Calculated properties

| Formula | Symmetry | Method | Remark | Result |
|---|---|---|---|---|
| Mg<sub>4</sub>NiO<sub>5</sub> | Fdd2 | r²SCAN | - | total magnetic moment 0.00 μB/formula unit |
| Ni<sub>4</sub>Al<sub>5</sub>S | I4/mmm | r²SCAN | - | total spin moment 0.00 μB/formula unit |
| RhC4N2H4Br2 | Cmmm | LDA | - | magnetic moment 0.00 μB/formula unit |
| Pb<sub>2</sub>NiF<sub>6</sub> | P-3m1 | r2SCAN+SOC | other calculations of this phase find no net moment | total spin moment per formula unit 2.00 μB |
| HfZrO | Cmmm | r2SCANh | - | net moment 0.00 μB/formula unit |
| brannerite-type ZnV2O6 | C2/m | r²SCAN | - | total magnetic moment 0.00 μB/formula unit |
| Zr<sub>2</sub>NiRh<sub>5</sub>B | I4mm | r²SCAN | - | net moment 0.52 μB/formula unit |
| Ba<sub>8</sub>Al | I4/mmm | r²SCAN | - | total magnetic moment 0.00 μB per formula unit |
| Fe<sub>6</sub>NiGa<sub>2</sub> | Immm | r²SCAN | - | total spin moment 16.50 μB per formula unit |
| Cs<sub>3</sub>Sc<sub>8</sub>Zr<sub>4</sub>O<sub>8</sub>N<sub>8</sub> | P321 | r²SCAN | - | magnetic moment per formula unit 0.00 μB |
| Mn<sub>2</sub>FeGe<sub>3</sub> | P3 | r²SCAN | - | net moment 0.00 μB/formula unit |
| Ni<sub>3</sub>Cu<sub>7</sub> | C2/m | r²SCAN | - | net moment 0.00 μB/formula unit |
| NaRhTeO<sub>6</sub> | P-31c | r²SCAN | - | total magnetic moment 2.00 μB per formula unit |
| Ba<sub>2</sub>TaO<sub>5</sub> | Pnma | r²SCAN | - | net moment per formula unit 0.00 μB |
| BaCa<sub>3</sub>Se<sub>4</sub> | P6<sub>3</sub>/mmc | PBE | - | magnetic moment 0.00 μB/formula unit |
| Ba4UPu3O12 | C2/m | r²SCAN | - | magnetic moment per formula unit 0.00 μB |